{"formula": "La2Pt2In", "sg": "P4/mbm", "xc": "r²SCAN+rVV10", "total spin moment [μB per formula unit]": 0.00}
{"formula": "GdSc3Cu16Ga4", "sg": "P-43m", "xc": "BEEF-vdW", "remark": "another spin order may be lower", "total magnetic moment per formula unit [μB]": 7.03}
{"formula": "Na2TiTeO6", "sg": "R3", "xc": "hybrid DFT (HSE06)", "total spin moment [μB/formula unit]": 0.00}
{"formula": "CoF3", "sg": "I4/mcm", "xc": "r²SCAN+U", "net moment [μB/formula unit]": 0.00}
{"formula": "CuAsSe2", "sg": "Cm", "xc": "r²SCAN+rVV10", "magnetic moment per formula unit [μB]": 0.00}
{"formula": "Pt12CoNi2", "sg": "I4/m", "xc": "BEEF-vdW", "remark": "another spin order may be lower", "total magnetic moment [μB per formula unit]": 6.72}
{"formula": "Na6CdI8", "sg": "Fm-3m", "xc": "hybrid DFT (HSE06)", "net magnetic moment [μB per formula unit]": 0.00}
{"formula": "BaCaHgTe3", "sg": "Cmcm", "xc": "r²SCAN+rVV10", "magnetic moment [μB/formula unit]": 0.00}
{"formula": "Mn4Sb3As", "sg": "P-6m2", "xc": "DFT (r2SCAN)", "magnetic moment [μB/formula unit]": 15.0}
{"formula": "Ni4GeAs", "sg": "P21/m", "xc": "DFT (r2SCAN)", "total spin moment [μB/formula unit]": 0.00}
{"formula": "Heusler MnNi2Al", "xc": "TM", "total magnetic moment per formula unit [μB]": 4.29}
{"formula": "LaScSi", "sg": "I4/mmm", "xc": "DFT (PBE)", "net magnetic moment per formula unit [μB]": 0.00}
{"formula": "Zr2Fe", "sg": "I4/mmm", "xc": "DFT (r2SCAN)", "net magnetic moment [μB per formula unit]": 1.43}
{"formula": "Co7Ni2Al", "sg": "P4/mmm", "xc": "DFT (r2SCAN)", "remark": "the magnetic order is undecided", "total magnetic moment per formula unit [μB]": 0.00}
{"formula": "GaVO3", "sg": "P-1", "xc": "r²SCAN+U", "net magnetic moment [μB per formula unit]": 0.00}
{"formula": "TiVC2", "sg": "R-3m", "xc": "DFT (r2SCAN)", "magnetic moment [μB per formula unit]": 0.00}